DFT results

Q: What does r2SCAN meta-GGA give for MgHfIr2 (space group Fm-3m)?
A: The D(EF) is 0.052 per eV per atom.

Q: What does r2SCAN+rVV10 give for V2HgTe4 (space group C2/m)?
A: The D(EF) is 0.40 per eV per atom.

Q: What does r2SCAN meta-GGA give for Ti4Ru5Sn (space group P4/mmm)?
A: The D(EF) is 0.15 per eV per atom.

Q: What does r2SCAN meta-GGA give for Al8Fe4Sr (space group I4/mmm)?
A: The D(EF) is 0.48 per eV per atom.

Task: estimate the r2SCAN+rVV10 result for ZnSrSb2 (space group I4/mmm).
Answer: D(EF) 0.13 per eV per atom

Q: What does r2SCAN meta-GGA give for AgPdSrSb2 (space group P4/nmm)?
A: The D(EF) is 0.33 per eV per atom.

Q: What does r2SCAN meta-GGA give for Ga4Zn3Sc2 (space group Cmce)?
A: The D(EF) is 0.35 per eV per atom.

Task: estimate the r2SCAN meta-GGA result for GaZn4Au5 (space group P4/mmm).
Answer: D(EF) 0.22 per eV per atom